First-principles data

Gd2Te3 (space group Pnma); r2SCAN+rVV10; largest on-site spin moment (sphere-integrated): 7.07 μ_B; min E(other magnetic orders) − min E(altermagnetic orders): -1.1 meV per magnetic atom
(NH4)2Cu3(PO3F)4 (space group No. 14); r2SCAN+U+rVV10; largest on-site spin moment (sphere-integrated): 0.77 μ_B; average spin splitting within 1 eV below the valence band maximum: 0.014 eV; mean spin-splitting energy over the first 1 eV of the unoccupied bands: 0.003 eV; min E(other magnetic orders) − min E(altermagnetic orders): 0.0 meV per magnetic atom